Simulation summary

Crystal  Symmetry  observed  Method  Result
triclinic C6H5N5  P-1, #2  -  r²SCAN+rVV10  energy above hull 261 meV/atom; cohesive energy 5.04 eV/atom; density 1.61 g/cm³
MnGa2PuO8  Cmmm  -  r2SCAN  energy above hull 96 meV/atom; cohesive energy 5.08 eV/atom; density 7.29 g/cm³; formation energy with spin-orbit coupling -2.215 eV/atom
orthorhombic CsMgPdF6  Imma, #74  -  r2SCAN  energy above hull 22 meV/atom; cohesive energy 3.98 eV/atom; density 4.34 g/cm³
trigonal AcFePuO6  P312, #149  -  r²SCAN+U  energy above hull 104 meV/atom; density 7.60 g/cm³
C15H18O3S  P21  -  r²SCAN+rVV10  energy above hull 183 meV/atom; cohesive energy 4.76 eV/atom; density 1.42 g/cm³
SrO2  Immm  SrO2 (I4/mmm): density = 4.78 g/cm³  r2SCAN  energy above hull 23 meV/atom; cohesive energy 4.57 eV/atom; density 4.35 g/cm³
orthorhombic Co2PaO4  Imma, #74  -  r²SCAN+U  energy above hull 131 meV/atom; density 8.63 g/cm³; formation energy with spin-orbit coupling -2.385 eV/atom
monoclinic KSn2Se4  Cm, #8  KSn2Se4 (monoclinic): density = 4.38 g/cm³ (single crystal, calculated from X-ray cell)  r²SCAN+rVV10  energy above hull 17 meV/atom; cohesive energy 3.37 eV/atom; density 4.35 g/cm³; formation energy with spin-orbit coupling -0.699 eV/atom
Ag2NiI4  Fmm2  -  r²SCAN+U+rVV10  energy above hull 70 meV/atom; density 5.39 g/cm³; formation energy with spin-orbit coupling -0.190 eV/atom
triclinic Lu3Y13O24  P1, #1  -  r2SCAN  energy above hull 2 meV/atom; cohesive energy 7.24 eV/atom; density 5.82 g/cm³
Na4Ga3Ge3O12I  P-43n  -  r2SCAN  energy above hull 0.0 meV/atom; cohesive energy 4.56 eV/atom; density 3.50 g/cm³; formation energy with spin-orbit coupling -1.958 eV/atom
Li8N2Te  I41md  -  r2SCAN  energy above hull 0.0 meV/atom; cohesive energy 2.90 eV/atom; density 2.68 g/cm³; formation energy with spin-orbit coupling -0.673 eV/atom
CaSc2Se4  Fd-3m  -  r²SCAN+rVV10  energy above hull 105 meV/atom; cohesive energy 5.04 eV/atom; density 3.90 g/cm³
hexagonal KAs4O6I  P6/mmm, #191  -  r²SCAN+rVV10  energy above hull 0.0 meV/atom; cohesive energy 4.05 eV/atom; density 4.29 g/cm³; formation energy with spin-orbit coupling -1.400 eV/atom
monoclinic Zn2(BO3)(OH)  P21, #4  -  r2SCAN  energy above hull 9 meV/atom; cohesive energy 4.69 eV/atom; density 3.65 g/cm³
trigonal CaNpZrO6  P-31c, #163  -  r²SCAN+U  energy above hull 88 meV/atom; density 5.91 g/cm³